Crystal & Space group & Functional & Remark & Result \\
\hline
orthorhombic PbSnHgSe$_3$ (lead tin mercury selenide) & No. 44 & PBEsol & - & cell volume 309.9 Å³; number of formula units Z 2 \\
rhombohedral Zr$_2$OsCo intermetallic & No. 166 & r2SCAN & not the ground state & unit cell volume (hexagonal axes, 12 atoms) 206.1 Å³ \\
Bi2O2Se & I4/mmm & r2SCAN+D4 & - & volume of the unit cell 184.5 Å³; number of atoms in the cell 10 \\
Sc2AlGaO6 & R3 & MACE-MPA-0 (machine-learned potential) & - & unit cell volume (hexagonal axes) 315.2 Å³; number of formula units Z 3; volume per atom 10.51 Å³ \\